Calculated properties

K7Ba5Cu7O12 [Amm2] / r²SCAN+U / enthalpy of formation -1.7 eV per atom
Cs2IrBr2F4 [I4/mmm] / r²SCAN+rVV10 shifted to the HSE06 gap / theoretical blueshift of the absorption onset from the bandgap 2.79 eV / optical absorption edge at 10 μm⁻¹ (direct transitions only) 4.71 eV / direct optical absorption coefficient α at λ = 589 nm 0.23 per μm / theoretical maximum power conversion efficiency of a 0.5 μm thick solar cell from direct absorption 2.8 %
RbTlMnCl4 [P21/m] / r²SCAN+U+rVV10 / barycentre of the filled part of the Mn 3d band referenced to the valence band edge Ev -2.38 eV / Cl 3p PDOS per atom integrated over occupied states 5.6 / barycentre of the filled part of the Cl 3p band referenced to the valence band edge Ev -1.82 eV
C18H14ClF3O2 [P21] / r²SCAN+rVV10 / average atomic basin volume of carbon from Bader analysis 9.5 Å3 / average atomic basin volume of hydrogen from Bader analysis 6.7 Å3 / average atomic basin volume of oxygen from Bader analysis 16.0 Å3 / average atomic basin volume of chlorine from Bader analysis 30.7 Å3 / average atomic basin volume of fluorine from Bader analysis 15.0 Å3